Within r2SCAN meta-GGA, InTaO4 (Pnc2) is found to have a 50 K vibrational entropy of 7.2 J/(mol K), a 100 K vibrational entropy of 28.8 J/(mol K), a 200 K vibrational entropy of 76.2 J/(mol K), a 298 K vibrational entropy of 117.0 J/(mol K), a 600 K vibrational entropy of 205.8 J/(mol K) and a 1000 K vibrational entropy of 279.0 J/(mol K).